Simulation summary

Mg2HgCdSe4 (I-42m), holes | HSE06 + SOC | thermoelectric power (TEP) at 900 K with doping of 1e+18 per cubic centimetre 708 μV/K | thermoelectric power (TEP) at 900 K with doping of 1e+19 per cubic centimetre 510 μV/K | thermoelectric power (TEP) at 900 K with doping of 1e+20 per cubic centimetre 316 μV/K | thermoelectric power (TEP) at 900 K with doping of 1e+21 per cubic centimetre 148 μV/K
TiMgTeO6 (P-31c, No. 163), hole transport | HSE06 + SOC | thermoelectric power (TEP) at 900 K with doping of 1e+18 per cubic centimetre 889 μV/K | thermoelectric power (TEP) at 900 K with doping of 1e+19 per cubic centimetre 691 μV/K | thermoelectric power (TEP) at 900 K with doping of 1e+20 per cubic centimetre 492 μV/K | thermoelectric power (TEP) at 900 K with doping of 1e+21 per cubic centimetre 294 μV/K
Ga2Mg2S5 (P-3m1, No. 164), mobile electrons | r2SCAN + SOC | thermoelectric power (TEP) at 900 K with doping of 1e+18 per cubic centimetre -494 μV/K | thermoelectric power (TEP) at 900 K with doping of 1e+19 per cubic centimetre -303 μV/K | thermoelectric power (TEP) at 900 K with doping of 1e+20 per cubic centimetre -160 μV/K
VTlO3 (Pbcm, No. 57), mobile electrons | HSE06 + SOC | thermoelectric power (TEP) at 900 K with doping of 1e+18 per cubic centimetre -826 μV/K | thermoelectric power (TEP) at 900 K with doping of 1e+19 per cubic centimetre -628 μV/K | thermoelectric power (TEP) at 900 K with doping of 1e+20 per cubic centimetre -430 μV/K | thermoelectric power (TEP) at 900 K with doping of 1e+21 per cubic centimetre -232 μV/K